ThOS [P4/nmm], wavelength: 193 by HSE06 with independent particles → optical absorption coefficient at 193 nm (HSE06 bands) 109.01 per μm, HSE06 high-frequency dielectric constant in the independent-particle approximation 6.05